Simulation summary

crystal; space group; functional; result
Mn3Pt; P-4m2; BEEF-vdW; total magnetic moment per formula unit 0.00 μB
Pd4HgZn2Sn; P4/mmm; r2SCAN; total magnetic moment 0.00 μB per formula unit
Ba3Mn4Ni2P6; Fmmm; r2SCAN; magnetic moment 0.00 μB per formula unit
PtMo2O8; P213; HSE06; total magnetic moment 0.00 μB per formula unit